{"compound": "MoNiP", "space_group": "P-62m", "method": "MACE-MPA-0 (machine-learned potential)", "unit cell volume [Å³]": 107.9, "number of atoms in the cell": 9, "volume per atom [Å³]": 11.99}
{"compound": "monoclinic Hg2SiTe4", "space_group": "C2", "method": "DFT (PBEsol)", "volume of the unit cell [Å³]": 440.2, "number of formula units Z": 2}
{"compound": "monoclinic Br3Cl2In2Tl3", "space_group": "Cm", "method": "CHGNet 0.3.0 (machine-learned potential)", "conventional cell volume [Å³]": 725.6, "number of formula units Z": 2}
{"compound": "monoclinic In2GaAlO6 (indium gallium aluminum oxide)", "space_group": "Cm", "method": "SevenNet-0 (machine-learned potential)", "unit cell volume (20 atoms) [Å³]": 234.6}